Calculated properties

crystal  symmetry  method  volume of the conventional unit cell (3 atoms) [Å³]
V2O  P-3m1, trigonal  vdW-DF2  33.61